Zr4RhPd [No. 65] / r2SCAN / mean Bader charge (Rh) -1.75 e / mean Bader charge (Pd) -1.48 e
HfSe3(001)/AgInTe2(110) interface / r²SCAN+rVV10 / work of separation 0.223 J/m² / shortest distance across 3.66 Å / interface dipole 0.00265 eV
TiMnCo2Ir2Ga2 [No. 115] / r2SCAN / states at the Fermi level per eV per atom of its element (Ti 3d) 0.24 / states at the Fermi level per eV per atom of its element (Mn 3d) 0.22 / states at the Fermi level per eV per atom of its element (Co 3d) 0.26 / states at the Fermi level per eV per atom of its element (Ir 5d) 0.17 / states at the Fermi level per eV per atom of its element (Ga 4s) 0.009 / states at the Fermi level per eV per atom of its element (Ga 4p) 0.11
AgMgInSe3 [No. 8] / r²SCAN+rVV10 shifted to the HSE06 gap / calculated onset above band gap 0.18 eV / onset of direct absorption at 10 per μm 2.85 eV / direct absorption at 589 nm 5.0 per μm / efficiency of an ideal solar cell 0.5 μm thick by direct absorption 26.6 %